First-principles data

IrRhMnO6 (space group P-31c, trigonal) | r²SCAN+U (remark: metallic, and in good metals electrons carry most of the heat) | bulk over shear modulus 2.15 | longitudinal sound speed 4.64 km/s | transverse sound speed 2.48 km/s | mean sound speed 2.77 km/s | Debye temperature 376 K | minimum lattice thermal conductivity 1.1 W/(m K)
Al6CuFe5 (space group Cmmm, orthorhombic) | r2SCAN (remark: metallic, and in good metals electrons carry most of the heat) | bulk over shear modulus 1.72 | longitudinal sound speed 6.65 km/s | transverse sound speed 3.81 km/s | mean sound speed 4.23 km/s | Debye temperature 539 K | minimum lattice thermal conductivity 1.5 W/(m K)
CrBaSeO6 (space group C2, monoclinic) | r2SCAN | bulk over shear modulus 2.58 | longitudinal sound speed 5.82 km/s | transverse sound speed 2.94 km/s | mean sound speed 3.30 km/s | Debye temperature 409 K | minimum lattice thermal conductivity 1.1 W/(m K)
InMg3La4 (space group R-3m, rhombohedral) | r2SCAN (remark: metallic, and in good metals electrons carry most of the heat) | bulk over shear modulus 1.76 | longitudinal sound speed 3.63 km/s | transverse sound speed 2.07 km/s | mean sound speed 2.30 km/s | Debye temperature 217 K | minimum lattice thermal conductivity 0.44 W/(m K)
WHfCaO6 (space group P-31c, trigonal) | r2SCAN | bulk over shear modulus 2.05 | longitudinal sound speed 5.16 km/s | transverse sound speed 2.80 km/s | mean sound speed 3.13 km/s | Debye temperature 392 K | minimum lattice thermal conductivity 1.1 W/(m K)
InCuZr (space group F-43m, cubic) | r2SCAN | bulk over shear modulus 1.72 | longitudinal sound speed 5.09 km/s | transverse sound speed 2.91 km/s | mean sound speed 3.24 km/s | Debye temperature 356 K | minimum lattice thermal conductivity 0.83 W/(m K)
AlZnMg2 (space group Amm2, orthorhombic) | r2SCAN (remark: metallic, and in good metals electrons carry most of the heat) | bulk over shear modulus 2.00 | longitudinal sound speed 5.46 km/s | transverse sound speed 2.99 km/s | mean sound speed 3.34 km/s | Debye temperature 375 K | minimum lattice thermal conductivity 0.91 W/(m K)
Ir6TaSc5 (space group Immm, orthorhombic) | r2SCAN (remark: metallic, and in good metals electrons carry most of the heat) | bulk over shear modulus 2.24 | longitudinal sound speed 4.82 km/s | transverse sound speed 2.55 km/s | mean sound speed 2.85 km/s | Debye temperature 332 K | minimum lattice thermal conductivity 0.85 W/(m K)